Simulation summary

According to RPA+ on HSE06's orbitals, K migration by the interstitial mechanism in HfO2 (polar orthorhombic, charge +1) (remark: this method missed its lab check) has a diffusion barrier along [1 0 0] of 1.67 eV.